Calculations on SeF (P1) with r²SCAN+rVV10 yield a stiffness coefficient c24 of 3.3 GPa, a stiffness coefficient c25 of -1.6 GPa, a stiffness coefficient c26 of -2.6 GPa, a stiffness coefficient c34 of 0.0 GPa, a stiffness coefficient c35 of 0.8 GPa and a stiffness coefficient c36 of 1.5 GPa.

With r²SCAN, we obtain for magnesium nickel hydride (MgNi2H3) (Cmce) a stiffness coefficient c11 of 187 GPa, a stiffness coefficient c12 of 88.8 GPa, a stiffness coefficient c13 of 74.5 GPa, a stiffness coefficient c22 of 247 GPa, a stiffness coefficient c23 of 95.1 GPa and a stiffness coefficient c33 of 210 GPa.

Calculations on rubidium monouranate (I4/mmm) with r²SCAN yield a stiffness coefficient c11 of 158 GPa, a stiffness coefficient c12 of 26.3 GPa, a stiffness coefficient c13 of 27.2 GPa, a stiffness coefficient c33 of 79.3 GPa, a stiffness coefficient c44 of 12.0 GPa and a stiffness coefficient c66 of 35.4 GPa.

Calculations on Si2NCl5 (P21/c) with r²SCAN+rVV10 yield a stiffness coefficient c44 of 4.2 GPa, a stiffness coefficient c55 of 4.5 GPa, a stiffness coefficient c66 of 4.8 GPa, a stiffness coefficient c15 of -2.0 GPa, a stiffness coefficient c25 of -0.6 GPa and a stiffness coefficient c35 of 4.4 GPa.

With r²SCAN+rVV10, we obtain for lanthanum chloride (La2Cl5) (P2_1/m) a stiffness coefficient c11 of 48.1 GPa, a stiffness coefficient c12 of 25.0 GPa, a stiffness coefficient c13 of 25.0 GPa, a stiffness coefficient c22 of 66.7 GPa, a stiffness coefficient c23 of 26.6 GPa and a stiffness coefficient c33 of 50.5 GPa.

Calculations on C10H15N3O8 (P1) with r²SCAN+rVV10 yield a stiffness coefficient c45 of 0.8 GPa, a stiffness coefficient c46 of -3.8 GPa and a stiffness coefficient c56 of 1.0 GPa.

Calculations on Y2NiRh3Ga4 (P-4m2) with r²SCAN yield a stiffness coefficient c11 of 159 GPa, a stiffness coefficient c12 of 111 GPa, a stiffness coefficient c13 of 125 GPa, a stiffness coefficient c33 of 174 GPa, a stiffness coefficient c44 of 36.3 GPa and a stiffness coefficient c66 of 41.1 GPa.

With r²SCAN, we obtain for yttrium nickel phosphide (YNi5P2) (Immm) a stiffness coefficient c11 of 266 GPa, a stiffness coefficient c12 of 114 GPa, a stiffness coefficient c13 of 129 GPa, a stiffness coefficient c22 of 364 GPa, a stiffness coefficient c23 of 93.8 GPa and a stiffness coefficient c33 of 295 GPa.

With r²SCAN, we obtain for the Y-Co-Rh compound Y4CoRh (C2/c) a stiffness coefficient c11 of 93.2 GPa, a stiffness coefficient c12 of 36.2 GPa, a stiffness coefficient c13 of 31.7 GPa, a stiffness coefficient c22 of 98.8 GPa, a stiffness coefficient c23 of 41.9 GPa and a stiffness coefficient c33 of 112 GPa.

With r²SCAN, we obtain for the Au-In compound Au8In3 (C2/m) a stiffness coefficient c11 of 141 GPa, a stiffness coefficient c12 of 112 GPa, a stiffness coefficient c13 of 105 GPa, a stiffness coefficient c22 of 141 GPa, a stiffness coefficient c23 of 122 GPa and a stiffness coefficient c33 of 120 GPa.

Calculations on TaNbGaC (P-3m1) with r²SCAN yield a stiffness coefficient c11 of 336 GPa, a stiffness coefficient c12 of 105 GPa, a stiffness coefficient c13 of 151 GPa, a stiffness coefficient c33 of 312 GPa, a stiffness coefficient c44 of 148 GPa and a stiffness coefficient c14 of 0.2 GPa.

With r²SCAN, we obtain for strontium silver silicide (Sr3Ag4Si4) (Immm) a stiffness coefficient c11 of 122 GPa, a stiffness coefficient c12 of 31.3 GPa, a stiffness coefficient c13 of 51.7 GPa, a stiffness coefficient c22 of 91.2 GPa, a stiffness coefficient c23 of 46.2 GPa and a stiffness coefficient c33 of 112 GPa.

With r²SCAN+rVV10, we obtain for cesium terbium bromide (Cs3Tb2Br9) (R-3c) a stiffness coefficient c11 of 31.0 GPa, a stiffness coefficient c12 of 11.1 GPa, a stiffness coefficient c13 of 8.8 GPa, a stiffness coefficient c33 of 27.5 GPa, a stiffness coefficient c44 of 5.4 GPa and a stiffness coefficient c14 of 0.1 GPa.

With r²SCAN+rVV10, we obtain for niobium tungsten telluride (Nb2WTe6) (C2/m) a stiffness coefficient c11 of 50.9 GPa, a stiffness coefficient c12 of 14.9 GPa, a stiffness coefficient c13 of 38.0 GPa, a stiffness coefficient c22 of 117 GPa, a stiffness coefficient c23 of 23.9 GPa and a stiffness coefficient c33 of 69.8 GPa.

With r²SCAN+rVV10, we obtain for C10H5ClO3 (P-1) a stiffness coefficient c11 of 34.9 GPa, a stiffness coefficient c12 of 7.0 GPa, a stiffness coefficient c13 of 8.6 GPa, a stiffness coefficient c22 of 19.7 GPa, a stiffness coefficient c23 of 7.3 GPa and a stiffness coefficient c33 of 37.0 GPa.

Calculations on ordered GaSb0.5As0.5 (I-42d) with r²SCAN+rVV10 and r²SCAN yield a stiffness coefficient c11 of 103 GPa, a stiffness coefficient c12 of 45.4 GPa, a stiffness coefficient c13 of 45.8 GPa, a stiffness coefficient c33 of 102 GPa, a stiffness coefficient c44 of 51.8 GPa and a stiffness coefficient c66 of 51.3 GPa.

Calculations on the Au-In-Al compound Au7InAl2 (I4/mmm) with r²SCAN yield a stiffness coefficient c11 of 159 GPa, a stiffness coefficient c12 of 92.4 GPa, a stiffness coefficient c13 of 105 GPa, a stiffness coefficient c33 of 181 GPa, a stiffness coefficient c44 of 35.1 GPa and a stiffness coefficient c66 of 6.5 GPa.

With r²SCAN, we obtain for NaZn13-type LaCu13 a stiffness coefficient c11 of 194 GPa, a stiffness coefficient c12 of 99.2 GPa and a stiffness coefficient c44 of 38.7 GPa.

Calculations on nickel palladium telluride (NiPdTe4) (P2/m) with r²SCAN+rVV10 yield a stiffness coefficient c11 of 64.1 GPa, a stiffness coefficient c12 of 35.8 GPa, a stiffness coefficient c13 of 34.6 GPa, a stiffness coefficient c22 of 132 GPa, a stiffness coefficient c23 of 50.9 GPa and a stiffness coefficient c33 of 133 GPa.

With r²SCAN, we obtain for C14 Laves phase LuOs2 a stiffness coefficient c11 of 318 GPa, a stiffness coefficient c12 of 203 GPa, a stiffness coefficient c13 of 202 GPa, a stiffness coefficient c33 of 300 GPa and a stiffness coefficient c44 of 65.5 GPa.

With r²SCAN, we obtain for Nb3Se3S (P6_3/m) a stiffness coefficient c11 of 130 GPa, a stiffness coefficient c12 of 42.2 GPa, a stiffness coefficient c13 of 66.7 GPa, a stiffness coefficient c33 of 181 GPa and a stiffness coefficient c44 of 64.3 GPa.

Calculations on ordered Mg0.25Zn0.75O (Cm) with r²SCAN yield a stiffness coefficient c46 of 0.0 GPa.

Calculations on the In-Sn-Bi compound In3Sn2Bi2 (Immm) with r²SCAN+rVV10 (remark: elastically unstable) yield a stiffness coefficient c11 of 64.4 GPa, a stiffness coefficient c12 of 27.3 GPa, a stiffness coefficient c13 of 35.4 GPa, a stiffness coefficient c22 of 52.0 GPa, a stiffness coefficient c23 of 59.2 GPa and a stiffness coefficient c33 of 50.9 GPa.

With r²SCAN+U, we obtain for Ca2FeTeO6 (P-1) a stiffness coefficient c11 of 264 GPa, a stiffness coefficient c12 of 115 GPa, a stiffness coefficient c13 of 99.8 GPa, a stiffness coefficient c22 of 171 GPa, a stiffness coefficient c23 of 102 GPa and a stiffness coefficient c33 of 203 GPa.